[DFT-r2SCAN] monoclinic ZnHfO3 in Pc, monoclinic: unit cell volume = 919.2 Å³, number of formula units Z = 16, volume per atom = 11.49 Å³
[r2SCAN+U] Mg(VO)2(PO4)2·4H2O in I4/m: unit cell volume = 524.3 Å³, number of atoms in the cell = 54, volume per atom = 9.710 Å³
[PBE+D3(BJ)] Hf2ZrTiS8 in P2/m: unit cell volume (12 atoms) = 249.3 Å³, volume per atom = 20.77 Å³
[MS2] cubic NdN in Fm-3m, cubic: unit cell volume = 134.1 Å³, number of formula units Z = 4, volume per atom = 16.76 Å³
[DFT-PBEsol] CrMo2C2 in C2/m: unit cell volume = 106.7 Å³, number of atoms in the cell = 10
[r2SCAN-L] YCoRuP2 in F222: unit cell volume = 292.6 Å³, number of atoms in the cell = 20
[DFT-r2SCAN] tetragonal Sc2WO6 in P4_2/mnm, tetragonal: unit cell volume (Z = 2) = 211.0 Å³
[PET-OMat-S (machine-learned potential)] rhombohedral SiGe4 in R3m, rhombohedral: unit cell volume (hexagonal axes) = 693.2 Å³, number of formula units Z = 6
[DFT-PBEsol] tetragonal Co2FeNi3 in P4/mmm, tetragonal: unit cell volume (6 atoms) = 63.04 Å³
[SCAN] tetragonal ordered BeTe0.5Se0.5 in P-4m2, tetragonal: unit cell volume (4 atoms) = 78.93 Å³, volume per atom = 19.73 Å³
[DFT-HSE06] tetragonal Nb2VMn3 in P4/mmm, tetragonal: unit cell volume (6 atoms) = 79.54 Å³
[vdW-DF-cx] perovskite NdGaO3: unit cell volume = 232.0 Å³, number of atoms in the cell = 20, volume per atom = 11.60 Å³